First-principles data

Calculations on Hf4TeS3H4Br4 (space group R3m) with HSE06+D3 yield a formation energy referenced to the R3m phases of HfSHBr and HfTeHBr of 3.204 meV/atom.